Computed values

1. Ba0.5Ca0.5SnO3/BiGa0.5Lu0.5O3 on PbZrO3(001): a dielectric-dependent hybrid + spin-orbit coupling (remark: this method failed a lab check: barrier for electrons) band offset CBM(BiGa0.5Lu0.5O3) − CBM(Ba0.5Ca0.5SnO3) 1.288 eV
2. tetragonal Ce2Se4Sr(301) surface (I-42d): DFT-r2SCAN (remark: may be polar) surface formation energy 0.68 J/m²
3. CaSnO3 (Cmcm), at 300 K: DFT-r2SCAN phonon thermal conductivity (κ_ph) 13 W/(m·K), lattice thermal conductivity κ_l in the absence of isotopic disorder 13 W/(m·K), κ_ph with boundary scattering for 100 nm grains 8.9 W/(m·K), lattice thermal diffusivity (D_lat) 4.8 mm²/s, volumetric specific heat at constant volume 2.67 MJ/(m³ K), heat-capacity-weighted mean anharmonic linewidth relative to frequency (%) 1.5 [measured: CaSnO3 (Pnma): thermal conductivity = 0.0302 W/(cm K) (317.9 K, specimen density 5.08 g/cm3, 0.57% water absorption, second run)]
4. cubic Li2PdSb (F-43m): DFT-r2SCAN plasma energy ħω_p 6.06 eV, square root of the mean-square Fermi velocity 8.52 ×10⁵ m/s, interconnect figure of merit ρλ 11.7 ×10⁻¹⁶ Ω m²